| formula | space group | theory | result |
|---|---|---|---|
| Au2In2BiSb | No. 115 | DFT-LDA | unit-cell volume (6 atoms) 147.7 Å³ |
| BaGa2O4 | No. 162 | r²SCANh | unit cell volume (14 atoms) 215.9 Å³ |
| B2PSb | No. 160 | HSE06 hybrid DFT | unit cell volume (hexagonal axes, Z = 6) 352.0 Å³; volume per atom 14.67 Å³ |
| Pb2SbAuTe5 | No. 156 | SevenNet-l3i5 (machine-learned potential) | unit-cell volume 287.3 Å³; number of atoms in the cell 9; volume per atom 31.93 Å³ |
| T′-phase Nd2CuO4 | - | RPBE | unit cell volume 201.6 Å³; number of formula units Z 2 |
| BaBi2S3O3 | No. 8 | DFT-LDA | volume of the unit cell 374.9 Å³; number of formula units Z 2 |
| CuAlSe2 | P42/m | r²SCAN+rVV10 | cell volume V (Z = 2) 199.9 Å³ |
| Fe7Pd | No. 139 | N12 | unit-cell volume 188.2 Å³; number of formula units Z 2; volume per atom 11.76 Å³ |
| ZnGeO3 ilmenite | - | DFT (PBEsol) | unit-cell volume (hexagonal axes, 30 atoms) 297.5 Å³ |
| Hg2STe | No. 156 | DFT (PBEsol) | unit cell volume 359.1 Å³; number of atoms in the cell 12 |
| Ca2TiSnO6 | No. 225 | mBEEF | volume of the conventional unit cell 491.5 Å³; number of formula units Z 4; volume per atom 12.29 Å³ |
| Ta2AgF12 | No. 2 | DFT-LDA | cell volume 196.8 Å³; number of atoms in the cell 15 |
| La4PtAu3Ge8 | Cm | DFT (PBEsol) | unit cell volume (Z = 2) 682.5 Å³; volume per atom 21.33 Å³ |
| LiLuOS | No. 129 | r²SCAN+rVV10 | cell volume (Z = 2) 119.3 Å³ |
| Ta4TiVN6 | No. 174 | MACE-MPA-0 (machine-learned potential) | volume of the conventional unit cell 128.0 Å³; number of atoms in the cell 12 |
| KTl2V3F12 | R-3m | r²SCAN+U | unit cell volume (hexagonal axes) 851.6 Å³; number of atoms in the cell 54; volume per atom 15.77 Å³ |
| Ca2RhCu | No. 11 | r2SCAN meta-GGA | cell volume V 181.8 Å³; number of atoms in the cell 8; volume per atom 22.73 Å³ |
| C5H9NO3S | No. 1 | HSE06+D3(BJ) | conventional cell volume (Z = 1) 177.1 Å³ |
| CoSI | F-43m | r²SCAN+rVV10 | unit cell volume 1071 Å³; number of atoms in the cell 48 |
| Pt3Ni2Ag | No. 123 | PET-OMat-S (machine-learned potential) | volume of the conventional unit cell (6 atoms) 86.32 Å³ |
| Ta2NbGe3C6 | P3m1 | DFT (PBEsol) | cell volume (12 atoms) 156.1 Å³ |
| YNi4B4 | No. 137 | r2SCAN meta-GGA | conventional cell volume (Z = 2) 176.4 Å³; volume per atom 9.800 Å³ |
| Hg15Cd16RhO16Se16 | P1 | r2SCAN meta-GGA | unit-cell volume (64 atoms) 1367 Å³ |
| TaNi5PdTe2 | No. 12 | r2SCAN meta-GGA | unit-cell volume (36 atoms) 565.2 Å³ |
| NaCl-type AlAs | - | PW91 | conventional cell volume 151.4 Å³; number of formula units Z 4 |
| CdHgSe2 | P4/mmm | HSE06 hybrid DFT | unit-cell volume (4 atoms) 93.02 Å³; volume per atom 23.25 Å³ |
| CoCN2 | No. 166 | r2SCAN meta-GGA | unit cell volume (hexagonal axes) 106.6 Å³; number of atoms in the cell 12 |
| SrNi2ZnF8 | No. 65 | r2SCAN meta-GGA | cell volume V 312.2 Å³; number of atoms in the cell 24 |
| SrPt3O6 | No. 65 | DFT (PBEsol) | unit cell volume 245.7 Å³; number of atoms in the cell 20 |
| La2InAl2Sb | No. 44 | PET-OMat-S (machine-learned potential) | volume of the conventional unit cell 326.2 Å³; number of formula units Z 2 |
| hexagonal WSi2 | - | DFT (PBEsol) | unit cell volume (9 atoms) 120.4 Å³ |
| Cu3TaSSe3 | No. 160 | PET-OMat-S+D3(BJ) (machine-learned potential) | cell volume (hexagonal axes) 505.3 Å³; number of formula units Z 3; volume per atom 21.06 Å³ |